strontium orthogermanate (Sr₂GeO₄) (space group Pna2₁, orthorhombic), lanthanum atom occupying a strontium lattice site (La_Sr), on the 4a site, fractional coordinates 0.13, 0.73, 0.77
functional: r2SCAN with HSE06 band edges
unpaired electrons (charge +1): 0.00
unpaired electrons (charge 0): 1
unpaired electrons (charge -1): 0.00

Ag2Zn3F8 (space group C2/m), Ag vacancy
functional: r2SCAN with HSE06 band edges
remark: further charges may be stable; Its formation energy is below zero at every Fermi level, so either the crystal takes up this defect in bulk, or a competing phase that would limit it isn't listed
unpaired electrons (charge 0): 1
unpaired electrons (charge -1): 0.00

zinc hexafluorostannate (ZnSnF₆) (space group R3̄, rhombohedral), aluminum atom occupying a zinc lattice site (Al_Zn)
functional: r2SCAN with HSE06 band edges
remark: further charges may be stable
unpaired electrons (charge +1): 0.00
unpaired electrons (charge 0): 1

double perovskite TaNdSr₂O₆, tungsten atom occupying a tantalum lattice site (W_Ta)
functional: r2SCAN with HSE06 band edges
remark: further charges may be stable
unpaired electrons (charge +1): 0.00
unpaired electrons (charge 0): 1
unpaired electrons (charge -1): 2
unpaired electrons (charge -2): 3

alpha-BeI2 (space group Ibam), O on I's site
functional: r2SCAN+rVV10 with HSE06 band edges
remark: further charges may be stable
unpaired electrons (charge 0): 1
unpaired electrons (charge -1): 0.00

Ag2CdSiS4 (space group Pmn21), Cd vacancy
functional: r2SCAN with HSE06 band edges
remark: further charges may be stable
unpaired electrons (charge 0): 0.00
unpaired electrons (charge -1): 1
unpaired electrons (charge -2): 0.00

lutetium gallium sulfide Lu₅GaS₉ (space group P1̄, triclinic), magnesium atom occupying a gallium lattice site (Mg_Ga)
functional: r2SCAN with HSE06 band edges
unpaired electrons (charge +3): 0.00
unpaired electrons (charge 0): 1
unpaired electrons (charge -1): 0.00

bismuth gallium sulfide BiGa₂S₄ (space group P4/nnc, tetragonal), arsenic atom occupying a sulfur lattice site (As_S)
functional: r2SCAN with HSE06 band edges
unpaired electrons (charge +1): 0.00
unpaired electrons (charge 0): 1
unpaired electrons (charge -1): 0.00

tungstia (WO₃) (space group Pbcm, orthorhombic), tungsten-site vacancy (V_W)
functional: r2SCAN with HSE06 band edges
remark: The perfect crystal gains by a distortion that a defect or a carrier set off in the larger supercell, so it is probably unstable at 0 K, and these numbers are for the undistorted form
unpaired electrons (charge +1): 1
unpaired electrons (charge 0): 0.00
unpaired electrons (charge -1): 1
unpaired electrons (charge -2): 2
unpaired electrons (charge -6): 0.00

CsMgH3 (space group R-3m), H vacancy, site 18h at 0.14 0.86 0.56
functional: r2SCAN with HSE06 band edges
remark: further charges may be stable
unpaired electrons (charge +1): 0.00
unpaired electrons (charge 0): 1

CdCuAgSiSe₄ (space group I4̄, tetragonal), indium atom occupying a cadmium lattice site (In_Cd)
functional: r2SCAN with HSE06 band edges
unpaired electrons (charge +1): 0.00
unpaired electrons (charge 0): 1

lanthanum tungsten oxide La₆WO₁₂ (space group R3̄, rhombohedral), lanthanum-site vacancy (V_La)
functional: r2SCAN with HSE06 band edges
unpaired electrons (charge +3): 0.00
unpaired electrons (charge +2): 1
unpaired electrons (charge 0): 1
unpaired electrons (charge -1): 0.00
unpaired electrons (charge -2): 1
unpaired electrons (charge -3): 0.00

yttrium scandium oxide YSc₃O₆ (space group Ia3̄, cubic), scandium-site vacancy (V_Sc)
functional: r2SCAN with HSE06 band edges
unpaired electrons (charge +2): 1
unpaired electrons (charge 0): 1
unpaired electrons (charge -1): 0.00
unpaired electrons (charge -2): 1
unpaired electrons (charge -3): 0.00

calcium magnesium germanide CaMgGe (space group Pnma, orthorhombic), nitrogen atom occupying a germanium lattice site (N_Ge)
functional: r2SCAN with HSE06 band edges
remark: further charges may be stable
unpaired electrons (charge 0): 1

bismuth copper palladium selenide BiCuPdSe₃ (space group P2₁2₁2₁, orthorhombic), selenium self-interstitial (Seᵢ)
functional: r2SCAN with HSE06 band edges
unpaired electrons (charge +1): 1
unpaired electrons (charge 0): 0.00

barium magnesium carbonate (BaMg(CO₃)₂) (space group R3̄c, rhombohedral), barium self-interstitial (Baᵢ)
functional: r2SCAN with HSE06 band edges
remark: further charges may be stable
unpaired electrons (charge +2): 0.00
unpaired electrons (charge +1): 1
unpaired electrons (charge 0): 0.00

Hg2P2O7·2H2O (space group P-1), C on O's site, site 2i at 0.16 0.76 0.02
functional: r2SCAN with HSE06 band edges
unpaired electrons (charge +2): 0.00
unpaired electrons (charge +1): 1
unpaired electrons (charge 0): 0.00
unpaired electrons (charge -2): 0.00

Ba4Zr3TiO12 (space group I4mm), Zr vacancy, site 2a at 0 0 0.25
functional: r2SCAN with HSE06 band edges
remark: By its imaginary polar vibration the perfect crystal would distort at 0 K, and these numbers are for the undistorted form
unpaired electrons (charge +3): 1
unpaired electrons (charge 0): 0.00
unpaired electrons (charge -4): 0.00

CdCsAsSe₃ (space group P2₁/c, monoclinic), lithium atom occupying a cadmium lattice site (Li_Cd)
functional: r2SCAN+rVV10 with HSE06 band edges
remark: further charges may be stable
unpaired electrons (charge 0): 1
unpaired electrons (charge -1): 0.00

double perovskite YBa₂SbO₆ (space group Fm3̄m, cubic), tungsten atom occupying an antimony lattice site (W_Sb)
functional: r2SCAN with HSE06 band edges
remark: further charges may be stable
unpaired electrons (charge +1): 0.00
unpaired electrons (charge 0): 1
unpaired electrons (charge -1): 2

sodium palladium oxide Na₂PdO₂ (space group Immm, orthorhombic), carbon atom occupying an oxygen lattice site (C_O)
functional: r2SCAN with HSE06 band edges
unpaired electrons (charge +1): 1
unpaired electrons (charge 0): 0.00
unpaired electrons (charge -1): 1